Ag6InGa5 (C2/m) was studied in r2SCAN, where its Ag 4d orbital occupancy per atom equals 9.8, its mean energy of the filled silver 4d states measured from the Fermi level equals -5.26 eV, its In 5s orbital occupancy per atom equals 1.2, its mean energy of the filled indium 5s states measured from the Fermi level equals -5.72 eV, its In 5p orbital occupancy per atom equals 2.2 and its mean energy of the filled indium 5p states measured from the Fermi level equals -4.00 eV.

Cs2Pr2NpSe6 (C2/m) was studied in r²SCAN+rVV10, where its me* along a equals 3.4 m₀ and its electron effective mass along the b axis equals 4.3 m₀.

Within HSE06, the Mg_Si–C_N center in β-silicon nitride (remark: C_N–Mg_Si(+3) can rearrange into a lower defect; C_N–Mg_Si can rearrange into a lower defect) is found to have a complex binding energy for (C_N–Mg_Si)[3+] from C_N[1+] + Mg_Si[0] + 2 h⁺ (> 0 is attractive) of 1.48 eV.

KNa2FeH6 (#2) was studied in HSE06, where its computed band-gap energy equals 3.49 eV.

Within r2SCAN, LaYO4 (#1) (ε_biax = +1.5% in the (010) plane) is found to have a lowest q = 0 optical phonon frequency ν_opt (minus sign if imaginary) of 116.8 1/cm, an average high-frequency dielectric constant of 3.964 and a zero-frequency electronic refractive index (directional average) of 1.991.

Within r2SCAN, Cu4Au3Al2 (#2) is found to have an unscreened plasma energy of the conduction electrons of 7.01 eV, a lowest of the three principal unscreened plasma energies of 6.35 eV, a LSPR quality factor −ε′/ε″ (λ = 633 nm) of 1.2, a total solar absorptance of an opaque surface of 26 %, a T_vis of a 10 nm film of 36 % and a spectral width of the hyperbolic regime of 0.00 eV.

Within r2SCAN, ordered Mg0.4Cd0.6S (#160) (ε_biax = +0.75% in the (0001) plane) is found to have a lattice parameter a of 4.127 Å, a length of lattice vector c of 49.81 Å, a ρ of 3.702 g/cm^3, a mean NN distance of 2.493 Å, a minimum first-shell distance around Cd of 2.538 Å and a distance from Cd to its farthest first-shell neighbor of 2.551 Å.

Within r²SCAN+rVV10, BaCaMgSb2 (#36) is found to have a B/G of 1.50, a compressional wave velocity of 4.00 km s⁻¹, a transverse speed of sound of 2.38 km s⁻¹, a vm of 2.63 km s⁻¹, a Debye temperature θD of 244 K and a κ_min of 0.47 W/m·K.

Fe2CoInN (P4/mmm) was studied in r2SCAN, where its modulus of elasticity in shear equals 86.5 GPa, its Young's modulus E equals 225 GPa, its negative ratio of transverse to axial strain equals 0.30, its ρ equals 8.54 g/cm^3, its inverse volume compressibility equals 185 GPa and its universal anisotropy index A^U equals 0.26.

Within r²SCAN+U, Sr3NiPtO6 (#167) is found to have a K0 of 121 GPa.

Within HISS, CrCo3 (#221) is found to have a total magnetic moment per atom of 1.88 Bohr magnetons per atom.

NbV3O8 (#8) was studied in r²SCAN+U, where its minimum vanadium–oxygen bond distance d_min equals 1.64 Å and its minimum niobium–oxygen bond distance d_min equals 1.80 Å.